r2SCAN gives Zr5Ti7O24 [No. 7] an elastic constant (C44) of 93.7 GPa, an elastic constant (C55) of 34.4 GPa, an elastic constant (C66) of 65.4 GPa, an elastic constant (C15) of -3.9 GPa, an elastic constant (C25) of -1.0 GPa and an elastic constant (C35) of 4.7 GPa.

r2SCAN gives TaNbB [No. 63] an elastic constant (C44) of 143 GPa, an elastic constant (C55) of 157 GPa and an elastic constant (C66) of 150 GPa.

r2SCAN+rVV10 gives Ca8As5Se [No. 82] an elastic constant (C11) of 104 GPa, an elastic constant (C12) of 24.6 GPa, an elastic constant (C13) of 23.6 GPa, an elastic constant (C33) of 102 GPa, an elastic constant (C44) of 23.4 GPa and an elastic constant (C66) of 24.8 GPa.

r2SCAN gives SrPb2Br6·5H2O [C2/c] an elastic constant (C44) of 7.2 GPa, an elastic constant (C55) of 9.3 GPa, an elastic constant (C66) of 9.3 GPa, an elastic constant (C15) of 0.2 GPa, an elastic constant (C25) of 1.1 GPa and an elastic constant (C35) of -2.9 GPa.